crystal & symmetry & theory & result \\
\hline
Hf$_{3}$Pt & Cmcm, #63 & PET-OMat-S (machine-learned potential) & cell volume V 331.3 Å³; number of formula units Z 4; volume per atom 20.71 Å³ \\
SnSi$_{7}$ & P-4m2, #115 & GGA-PBE & unit cell volume 176.8 Å³; number of formula units Z 1 \\
PZT 50/50 & R3, #146 & r²SCAN & conventional cell volume (hexagonal axes, 120 atoms) 1632 Å³; volume per atom 13.60 Å³ \\
Cd$_{5}$SeTe$_{4}$ & I-4, #82 & PET-OMAD-S (machine-learned potential) & volume of the unit cell (20 atoms) 658.8 Å³ \\
CaNi$_{2}$O$_{4}$ & I4$_{1}$/a, #88 & GGA-PBE & cell volume V 327.0 Å³; number of atoms in the cell 28; volume per atom 11.68 Å³ \\
indium(I) sulfide & Cmcm, #63 & vdW-DF-C09 & volume of the conventional unit cell (12 atoms) 296.7 Å³ \\
Au$_{3}$Ag & Cmmm, #65 & HISS & conventional cell volume 140.1 Å³; number of formula units Z 2; volume per atom 17.51 Å³ \\
TaNbO$_{5}$ & Cm, #8 & HSE & unit-cell volume (Z = 2) 249.7 Å³; volume per atom 17.83 Å³ \\
Cd$_{5}$STe$_{4}$ & R3m, #160 & Stillinger-Weber (force field) & cell volume V (hexagonal axes, 30 atoms) 959.9 Å³; volume per atom 32.00 Å³ \\
TiTaRuAl & P4mm, #99 & PET-OMat-S (machine-learned potential) & unit cell volume (Z = 1) 64.03 Å³ \\
In$_{5}$GaN$_{2}$Bi$_{4}$ & C2, #5 & PET-OMat-S (machine-learned potential) & volume of the unit cell 676.5 Å³; number of formula units Z 2 \\
Ge2BiSbSe5 & R3m & optB86b-vdW & cell volume (hexagonal axes, 27 atoms) 706.9 Å³; volume per atom 26.18 Å³ \\
CsNa2Bi & Fm-3m & PBEsol+D3 & unit-cell volume 523.0 Å³; number of formula units Z 4; volume per atom 32.69 Å³ \\
BaPtIrGe$_{2}$ & I-4m2, #119 & optB88-vdW & cell volume 221.0 Å³; number of formula units Z 2 \\
LiPbCl$_{3}$ & Pm, #6 & SevenNet-0 (machine-learned potential) & unit-cell volume 156.7 Å³; number of formula units Z 1; volume per atom 31.35 Å³ \\
MgSnO2 & P4/nmm & vdW-DF-cx & unit cell volume 139.1 Å³; number of formula units Z 2 \\
Ti2Ge3 & C2/m & GGA-PBEsol & conventional cell volume (Z = 2) 157.6 Å³ \\
PtNi2 & I4/mmm & GGA-PBE & volume of the conventional unit cell 75.88 Å³; number of formula units Z 2; volume per atom 12.65 Å³ \\
LiCuAl$_{2}$Te$_{4}$ & I-4, #82 & optB86b-vdW & unit cell volume (16 atoms) 456.8 Å³ \\
NbW$_{4}$Mo$_{5}$ & P4/mmm, #123 & MS-PBEl & unit-cell volume 158.3 Å³; number of atoms in the cell 10 \\
SrCaP & P2/m & rev-vdW-DF2 & conventional cell volume (Z = 2) 226.3 Å³ \\
Ti$_{2}$AlO & P6$_{3}$/mmc, #194 & r²SCAN & unit cell volume 102.4 Å³; number of formula units Z 2 \\
Cs2AgBiSb2 & P-4m2 & RPBE & unit cell volume 260.0 Å³; number of atoms in the cell 6; volume per atom 43.33 Å³ \\
AlCNi$_{3}$ & Pm-3m, #221 & GGA-PBE & volume of the conventional unit cell (5 atoms) 53.70 Å³ \\